Simulation summary

Q: What does r2SCAN give for monoclinic Sc₃ZrIn (space group C2/m)?
A: The formation energy per atom is -0.2 eV per atom.

Task: estimate the LDA result for rhombohedral GaAlAsSb (space group R3m) (remark: doubtful: it includes the strain energy of another functional's geometry).
Answer: formation energy per atom -0.2 eV per atom